First-principles data

Ga$_4$P$_4$Se$_3$S$_{13}$ (P1) was studied in a fit to the RPA's screening (on r2SCAN's bands), where its reciprocal screening length equals 1.24 Å⁻¹.

RbNa3Br4 (Pm-3m) was studied in DFT (LDA), where its longitudinal wave velocity of the polycrystalline aggregate equals 3.292 km s⁻¹, its polycrystalline transverse sound velocity equals 1.779 km s⁻¹ and its θ$_D$^el equals 193.3 K.

Within DFT (r2SCAN), Au4Pb (I4/m) is found to have a total magnetic moment per atom of 0.00 μB/atom.

wurtzite GaSb (P6$_3$mc) (+2% (10$\bar{1}$0) biaxial strain) was studied in DFT (PBEsol), where its unit-cell edge length c equals 7.241 Å, its crystallographic density D$_x$ equals 5.418 g cm⁻³, its average nearest-neighbor distance equals 2.652 Å, its smallest first-neighbour distance of antimony equals 2.652 Å, its longest Sb–neighbour distance in the first coordination sphere equals 2.694 Å and its (10$\bar{1}$0) out-of-plane strain equals -1.080 %. In the lab, unstrained GaSb (zincblende, F-43m) shows a density of 5.62 g/cm³.